DFT results

Y6SnTe3Se2 in C2/m by r²SCAN+rVV10 => energy above hull 24 meV/atom, cohesive energy 5.19 eV/atom, states at Fermi level 0.41 per eV per atom, unenhanced Sommerfeld coefficient 11.5 mJ/(mol K²), density 6.02 g/cm³, formation energy with spin-orbit coupling -1.645 eV/atom
trigonal CuGe3 in P-3m1 by PET-MAD, harmonic, on a structure that the potential relaxed and DFT didn't => ratio of the lowest phonon gap's upper edge to its lower (1 if there is no gap) by a learned potential 1, zero-point energy by a learned potential 33.0 meV per atom, vibrational entropy at 298 K by a learned potential 133.2 J/(mol K)
MgZrRhGa in F-43m by DFT-r2SCAN => energy above hull 100 meV/atom, cohesive energy 4.52 eV/atom, states at Fermi level 0.54 per eV per atom, unenhanced Sommerfeld coefficient 5.04 mJ/(mol K²), density 7.04 g/cm³
LuNiOsSi2 in I-4m2 by DFT-r2SCAN => energy above hull 2 meV/atom, cohesive energy 6.08 eV/atom, states at Fermi level 0.37 per eV per atom, unenhanced Sommerfeld coefficient 4.30 mJ/(mol K²), density 10.47 g/cm³, formation energy with spin-orbit coupling -0.783 eV/atom
rhombohedral GaCu6Ba2Si in R-3m by DFT-r2SCAN => energy above hull 57 meV/atom, cohesive energy 3.66 eV/atom, states at Fermi level 0.45 per eV per atom, unenhanced Sommerfeld coefficient 10.6 mJ/(mol K²), density 6.46 g/cm³
rhombohedral Zn3Ag6Sr2 in R-3c by DFT-r2SCAN => energy above hull 0.0 meV/atom, cohesive energy 2.52 eV/atom, states at Fermi level 0.41 per eV per atom, unenhanced Sommerfeld coefficient 10.6 mJ/(mol K²), density 7.37 g/cm³
a-Te21.6O69.2W7.7Zr1.5 by r²SCAN+rVV10 (remark: a learned potential made the glass) => vibrational entropy at 300 K 2.75 k_B per atom, zero-point energy 66.0 meV/atom
monoclinic Ga2Te2Se in Cc by r²SCAN+rVV10 => isochoric heat capacity (50 K) 52.5 J/(mol K), isochoric heat capacity (100 K) 89.5 J/(mol K), isochoric heat capacity (200 K) 113.0 J/(mol K), isochoric heat capacity (298 K) 119.0 J/(mol K), isochoric heat capacity (600 K) 123.5 J/(mol K), isochoric heat capacity (1000 K) 124.0 J/(mol K)
2H-CuYO2 in P6_3/mmc by DFT-r2SCAN => isochoric heat capacity (50 K) 19.6 J/(mol K), isochoric heat capacity (100 K) 40.4 J/(mol K), isochoric heat capacity (200 K) 67.6 J/(mol K), isochoric heat capacity (298 K) 80.8 J/(mol K), isochoric heat capacity (600 K) 94.0 J/(mol K), isochoric heat capacity (1000 K) 97.6 J/(mol K)
SrAg2SnSe4 in I222 by r²SCAN+rVV10 => vibrational entropy (50 K) 76.8 J/(mol K), vibrational entropy (100 K) 168.0 J/(mol K), vibrational entropy (200 K) 288.0 J/(mol K), vibrational entropy (298 K) 364.0 J/(mol K), vibrational entropy (600 K) 500.8 J/(mol K), vibrational entropy (1000 K) 602.4 J/(mol K)
tetragonal Sn2Pd9Ca in P4/mmm by DFT-r2SCAN => energy above hull 21 meV/atom, cohesive energy 4.29 eV/atom, states at Fermi level 0.46 per eV per atom, unenhanced Sommerfeld coefficient 13.1 mJ/(mol K²), density 10.43 g/cm³, formation energy with spin-orbit coupling -0.497 eV/atom
Ga-doped Cu3Sn (Ga on 2/10 Sn sites) by DFT-r2SCAN => volume change on forming from the elements -9.25 %, heat of formation -0.0199 eV/atom, energy above competing phases 0.0200 eV/atom
orthorhombic Pd2RhSc4 in Cmmm by DFT-r2SCAN => energy above hull 62 meV/atom, cohesive energy 5.04 eV/atom, states at Fermi level 0.61 per eV per atom, unenhanced Sommerfeld coefficient 10.01 mJ/(mol K²), density 6.05 g/cm³
trigonal RuBiBaO6 in P312 by DFT-r2SCAN => vibrational entropy (50 K) 25.2 J/(mol K), vibrational entropy (100 K) 67.5 J/(mol K), vibrational entropy (200 K) 144.9 J/(mol K), vibrational entropy (298 K) 209.7 J/(mol K), vibrational entropy (600 K) 346.5 J/(mol K), vibrational entropy (1000 K) 457.2 J/(mol K)
tetragonal Al8Co4Mg in I4/mmm by DFT-r2SCAN => energy above hull 92 meV/atom, cohesive energy 4.11 eV/atom, states at Fermi level 0.43 per eV per atom, unenhanced Sommerfeld coefficient 13.3 mJ/(mol K²), density 4.44 g/cm³
orthorhombic Ru2V3Nb in Cmmm by DFT-r2SCAN => energy above hull 58 meV/atom, cohesive energy 5.80 eV/atom, states at Fermi level 0.55 per eV per atom, unenhanced Sommerfeld coefficient 7.74 mJ/(mol K²), density 8.87 g/cm³
monoclinic Pd8HfMg2 in C2/m by DFT-r2SCAN => energy above hull 55 meV/atom, cohesive energy 4.48 eV/atom, states at Fermi level 0.46 per eV per atom, unenhanced Sommerfeld coefficient 12.0 mJ/(mol K²), density 10.43 g/cm³, formation energy with spin-orbit coupling -0.610 eV/atom
trigonal SnMgTeO6 in P-31c by DFT-r2SCAN => vibrational entropy (50 K) 4.5 J/(mol K), vibrational entropy (100 K) 25.2 J/(mol K), vibrational entropy (200 K) 81.9 J/(mol K), vibrational entropy (298 K) 137.7 J/(mol K), vibrational entropy (600 K) 267.3 J/(mol K), vibrational entropy (1000 K) 375.3 J/(mol K)
Mg4Pd5Ag in P4/mmm by DFT-r2SCAN => energy above hull 13 meV/atom, cohesive energy 3.63 eV/atom, states at Fermi level 0.29 per eV per atom, unenhanced Sommerfeld coefficient 6.9 mJ/(mol K²), density 7.78 g/cm³
MgMo2Ir3 in P4/mmm by DFT-r2SCAN => energy above hull 19 meV/atom, cohesive energy 6.07 eV/atom, states at Fermi level 0.59 per eV per atom, unenhanced Sommerfeld coefficient 8.34 mJ/(mol K²), density 14.78 g/cm³, formation energy with spin-orbit coupling -0.336 eV/atom
Al2Si4O10(O2) in P-1 by r²SCAN+rVV10 => isochoric heat capacity (50 K) 22 J/(mol K), isochoric heat capacity (100 K) 79 J/(mol K), isochoric heat capacity (200 K) 193 J/(mol K), isochoric heat capacity (298 K) 270 J/(mol K), isochoric heat capacity (600 K) 380 J/(mol K), isochoric heat capacity (1000 K) 421 J/(mol K)
Ta3NbTi2C6 in P3m1 by PBEsol+DMFT => electronic heat capacity coefficient γ 9.07 mJ/(mol K²)
VTcSe4 in Cm by r²SCAN+rVV10 => energy above hull 57 meV/atom, cohesive energy 4.40 eV/atom, states at Fermi level 0.35 per eV per atom, unenhanced Sommerfeld coefficient 4.92 mJ/(mol K²), density 6.34 g/cm³
hexagonal K2Se2 in P-62m by r²SCAN+rVV10 => vibrational entropy (50 K) 30.8 J/(mol K), vibrational entropy (100 K) 76.8 J/(mol K), vibrational entropy (200 K) 137.2 J/(mol K), vibrational entropy (298 K) 175.6 J/(mol K), vibrational entropy (600 K) 244.0 J/(mol K), vibrational entropy (1000 K) 294.8 J/(mol K)